Within vdW-DF3-opt2, ordered La<sub>3</sub>P<sub>2</sub>Te<sub>0.5</sub>Se<sub>0.5</sub> [C2/m, No. 12] is found to have a V/N of 28.3 Å^3/atom.

Within r2SCAN+U, the (112) surface of orthorhombic perovskite YCoO<sub>3</sub> (on: cation) (remark: with the NH3 split) is found to have a NH<sub>3</sub> adsorption energy (ΔE<sub>ads</sub>) at a cationic metal or metalloid center of -1.36 eV.

W on Nb's site in Nb2Pd3Se8 [Pbam] was studied in DFT-HSE06 (remark: further charges may be stable), where its trap level E<sub>t</sub> − E<sub>v</sub> (+1/0) equals 0.87 eV and its trap depth E<sub>c</sub> − E<sub>t</sub> (+1/0) equals 0.14 eV.

Within DFT-r2SCAN, Ba<sub>2</sub>Au<sub>3</sub>InGa<sub>4</sub> [P-4m2, No. 115] is found to have an electronic density of states at the Fermi level N(E<sub>F</sub>) of 0.47 per eV per atom.